Simulation summary

| compound | space group | case | theory | result | expt. |
|---|---|---|---|---|---|
| trigonal CoTeBr | No. 156 | - | DFT-LDA | second-order elastic constant C33 24.88 GPa; second-order elastic constant C44 6.79 GPa; polycrystalline Poisson's ratio ν (Hill average) 0.293 | - |
| trigonal NbTi2HfN4 | No. 156 | - | DFT (PBEsol) | second-order elastic constant C33 622.2 GPa; second-order elastic constant C44 110.3 GPa; polycrystalline Poisson's ratio ν (Hill average) 0.271; longitudinal wave speed cL in a polycrystal 7.669 km s⁻¹; polycrystalline transverse sound velocity 4.298 km s⁻¹; Debye temperature from elastic constants 658.2 K | - |
| cubic lanthanum hexaboride | No. 221 | - | rVV10 | second-order elastic constant C33 463 GPa; second-order elastic constant C44 90.4 GPa; second-order elastic constant C66 90.4 GPa | C44 = 90.1 GPa (single crystal, 300 K, sound velocity) |
| Ag3Te2 | P-421m | - | DFT (PBEsol) | second-order elastic constant C33 83.92 GPa; second-order elastic constant C44 10.26 GPa; polycrystalline Poisson's ratio ν (Hill average) 0.409; longitudinal wave speed cL in a polycrystal 3.004 km s⁻¹; polycrystalline transverse sound velocity 1.178 km s⁻¹; Debye temperature from elastic constants 135.9 K | - |
| tetragonal Al5Pt2Ti | No. 139 | - | DFT (PBEsol) | second-order elastic constant C33 240.7 GPa; second-order elastic constant C44 80.56 GPa; polycrystalline Poisson's ratio ν (Hill average) 0.269; longitudinal wave speed cL in a polycrystal 5.441 km s⁻¹; polycrystalline transverse sound velocity 3.058 km s⁻¹; Debye temperature from elastic constants 410.6 K | - |
| tetragonal Al2CuPt2Ru | No. 115 | - | DFT (PBEsol) | second-order elastic constant C33 200.1 GPa; second-order elastic constant C44 27.68 GPa; intraband plasma frequency ωp (isotropic average) 2.799 eV; intraband plasma energy for polarisation parallel to the basal plane 3.125 eV; free-carrier plasma energy in the c direction 1.992 eV; product of resistivity and electron mean free path, averaged over directions 20.23 10⁻¹⁶ Ω m² | - |
| tetragonal Al4Ir2Fe | No. 139 | on the lattice of FeCo2Al4 | r2SCAN meta-GGA | second-order elastic constant C33 470.8 GPa; second-order elastic constant C44 164.5 GPa; largest local spin magnetic moment μ_spin 0.083 μB; polycrystalline Poisson's ratio ν (Hill average) 0.277; longitudinal wave speed cL in a polycrystal 6.927 km s⁻¹; polycrystalline transverse sound velocity 3.847 km s⁻¹ | - |
| tetragonal YLa2MgN | No. 123 | - | HSE06 hybrid DFT | second-order elastic constant C33 40.44 GPa; second-order elastic constant C44 35.97 GPa; polycrystalline Poisson's ratio ν (Hill average) 0.258; longitudinal wave speed cL in a polycrystal 3.975 km s⁻¹; polycrystalline transverse sound velocity 2.268 km s⁻¹; Debye temperature from elastic constants 254.4 K | - |
| tetragonal CdAu2GeTe4 | No. 121 | - | DFT (PBEsol) | second-order elastic constant C33 61.03 GPa; second-order elastic constant C44 21.80 GPa; polycrystalline Poisson's ratio ν (Hill average) 0.371; longitudinal wave speed cL in a polycrystal 3.140 km s⁻¹; polycrystalline transverse sound velocity 1.422 km s⁻¹; Debye temperature from elastic constants 152.1 K | - |
| tetragonal SnAu2MgBa | No. 119 | - | HSE06 hybrid DFT | second-order elastic constant C33 70.30 GPa; second-order elastic constant C44 27.45 GPa; polycrystalline Poisson's ratio ν (Hill average) 0.342; longitudinal wave speed cL in a polycrystal 3.124 km s⁻¹; polycrystalline transverse sound velocity 1.530 km s⁻¹; Debye temperature from elastic constants 173.3 K | - |
| tetragonal CuNa2CsO2 | No. 139 | - | GAM | second-order elastic constant C33 51.98 GPa; second-order elastic constant C44 3.65 GPa; polycrystalline Poisson's ratio ν (Hill average) 0.371 | - |
| tetragonal PtMg2SrGe | No. 107 | - | DFT (PBEsol) | second-order elastic constant C33 104.5 GPa; second-order elastic constant C44 26.24 GPa; intraband plasma frequency ωp (isotropic average) 4.581 eV; intraband plasma energy for polarisation parallel to the basal plane 3.571 eV; free-carrier plasma energy in the c direction 6.120 eV; product of resistivity and electron mean free path, averaged over directions 16.28 10⁻¹⁶ Ω m² | - |
| zinc-blende boron phosphide | - | - | r2SCAN+D3 | second-order elastic constant C33 367 GPa; second-order elastic constant C44 202 GPa; second-order elastic constant C66 202 GPa | C44 = 160 GPa (293 K) |
| cubic europium(II) fluoride | No. 225 | - | r2SCAN+rVV10 | second-order elastic constant C33 128 GPa; second-order elastic constant C44 32.1 GPa; second-order elastic constant C66 32.1 GPa | C44 = 29.91 GPa (single crystal) |
| NbRh3 | Pm-3m | - | RPBE | second-order elastic constant C33 379 GPa; second-order elastic constant C44 173 GPa; second-order elastic constant C66 173 GPa | - |
| rock-salt strontium telluride | - | - | r2SCAN0 | second-order elastic constant C33 84.3 GPa; second-order elastic constant C44 16.9 GPa; second-order elastic constant C66 16.9 GPa | - |